Simulation summary

1. Sc$_3$RhPd$_2$Ga$_3$ (space group P$\bar{6}$2m, No. 189): r2SCAN meta-GGA cell volume V (Z = 1) 152.2 Å³, volume per atom 16.91 Å³